First-principles data

Calculations on AgIn5S4Se4 (space group P-42m) with r²SCAN yield a volume of the unit cell (Z = 1) of 386.2 Å³ and a volume per atom of 27.59 Å³.
With r²SCAN+rVV10, we obtain for the Sc-Pt-In compound ScPtIn (space group P-62m, no. 189) a volume of the unit cell of 172.4 Å³ and a number of atoms in the cell of 9.
With GGA-PBE, we obtain for Al4 As1 N3 (space group Pmm2, no. 25) a volume of the unit cell of 103.2 Å³, a number of atoms in the cell of 8 and a volume per atom of 12.90 Å³.
With PET-OMat-S (machine-learned potential), we obtain for MnCo (space group P-3m1) a volume of the unit cell (4 atoms) of 41.97 Å³.